Computed values

SiGe (P3m1) / HSE / unit cell volume: 128.5 Å³ / number of atoms in the cell: 6
Fe5Mo (C2/m) / PET-OMat-S (machine-learned potential) / cell volume V: 145.8 Å³ / number of formula units Z: 2
PrSbTe (I4/mmm) / GGA-PBE / cell volume (12 atoms): 370.1 Å³
Fe8Tl5S10 (I4/m) / r²SCAN / volume of the conventional unit cell: 970.1 Å³ / number of atoms in the cell: 46 / volume per atom: 21.09 Å³